Simulation summary

Q: What does r²SCAN+rVV10 give for C15H14O3 (Pc)?
A: The average Bader volume of C is 9.9 Å³, the average Bader volume of H is 6.1 Å³ and the average Bader volume of O is 15.1 Å³.

Task: estimate the r²SCAN result for LiAgGa2Se3Te (P1) (in the unit cell of LiAgAl2Se3Te).
Answer: lowest Γ-point phonon frequency excluding acoustic modes (imaginary reported as negative) 41.51 cm⁻¹, average high-frequency dielectric constant 6.808 and direction-averaged n(0) 2.609

Task: estimate the r²SCAN+U result for AgVF5 (C2/c).
Answer: largest local spin moment inside an integration sphere 0.77 Bohr magnetons, avg. spin splitting (VBM − 1 eV to VBM) 0.010 eV, avg. spin splitting (CBM to CBM + 1 eV) 0.006 eV and energy difference E_non-AM − EAM between the most stable non-altermagnetic and altermagnetic orders -0.2 meV per magnetic atom

Q: What does r²SCAN+rVV10 give for Sr2CaP2 (Cmc21) (T/K = 300)?
A: The third- to second-order force ratio F3/F2 in percent at classical thermal displacements is 17, the percentage share of four-phonon interactions in the scattering of heat-conducting phonons is 5 and the percent of lattice heat conduction due to interband phonon tunneling is 8.

Q: What does r²SCAN+rVV10 give for C8H22Br2Si3 (C2/c)?
A: The barycentre of the filled part of the Br 4p band referenced to the valence band edge Ev is -1.94 eV.

Experiment gives undoped KCl (Fm-3m) a band gap of 8.4 eV (direct).
Task: estimate the HSE result for an O atom occupying a Cl lattice site (O_Cl) in rock-salt muriate of potash (doped with 6.25% oxygen) (remark: doubtful: differences from other cells or methods may come from unequal k-meshes, smearings or other settings).
Answer: calculated maximum gap around the Fermi energy 3.337 eV and calculated E_LUMO − E_HOMO 3.337 eV

Q: What does rMS-RPBEl give for EuCu2Al3 (P6/mmm)?
A: The electron spin polarization in an energy window around EF is 76.83 % and the largest local spin magnetic moment μ_spin is 6.470 Bohr magnetons.

Q: What does GGA-PBEsol give for Ta3Te4 (P63/m)?
A: The N(E) within ~0.4 eV of EF is 0.387 states/eV per atom.

Q: What does r²SCAN with spin–orbit coupling give for rutile platinic oxide (remark: The undoped crystal's own electrons and holes change the coefficient by 10 μV/K or more up to 10²¹ per cm³ at 300 K, up to 10²¹ at 600 K and up to 10²¹ at 900 K, and the second set's often at heavier doping and lower temperature too. Those values, of which some even have their sign reversed, hang on the overlap, and on giving electrons and holes the same relaxation time. r2SCAN can close a real gap. HSE06 gives these bands a gap of 0.74 eV)?
A: The intrinsic carrier conc. (T = 300 K) is 6e+20 per cm³, the intrinsic carrier conc. (T = 600 K) is 8.1e+20 per cm³ and the intrinsic carrier conc. (T = 900 K) is 1.2e+21 per cm³.

Q: What does r²SCAN+rVV10 give for K2MgHf2Se6 (C2/m)?
A: The hole effective mass along the b axis is 0.41 m_e, the mh* along a is 0.45 m_e and the effective mass of holes along c* is 12 m_e.

Task: estimate the HSE result for C12H11NO3 (P-1).
Answer: calculated Eg 3.7 eV

Task: estimate the r²SCAN shifted to the HSE06 gap result for Gd3ONS2 (C2/m).
Answer: direct absorption edge (α = 1 μm⁻¹) 3.45 eV, calculated absorption onset energy minus bandgap 0.42 eV, direct absorption edge (α = 10 μm⁻¹) 3.79 eV, 589 nm absorption coefficient due to k-conserving transitions 0.00 per μm and ideal PCE at 0.5 μm absorber thickness (direct transitions only) 1.9 %